DFT results

1T-TaS₂/ML SnSe by r2SCAN+rVV10 → unrelaxed work of adhesion 0.354 J/m², out-of-plane spacing between the 2D layer and the electrode 3.16 Å, WF of the contact 5.19 eV
monolayer HfS2 on Sb(0001) by r2SCAN+rVV10 → unrelaxed work of adhesion 0.247 J/m², out-of-plane spacing between the 2D layer and the electrode 3.309 Å, WF of the contact 4.425 eV, vacuum level change (sheet-covered minus bare surface) 0.676 eV
Ti₂CCl₂/ML α-In₂Se₃ (tetrahedral In down) by r2SCAN+rVV10 → unrelaxed work of adhesion 0.220 J/m², out-of-plane spacing between the 2D layer and the electrode 3.45 Å, WF of the contact 4.64 eV, vacuum level change (sheet-covered minus bare surface) 1.41 eV
Pb(111)/ML BiOI by r2SCAN+rVV10 → unrelaxed work of adhesion 0.315 J/m², out-of-plane spacing between the 2D layer and the electrode 3.60 Å, WF of the contact 3.81 eV, vacuum level change (sheet-covered minus bare surface) 0.480 eV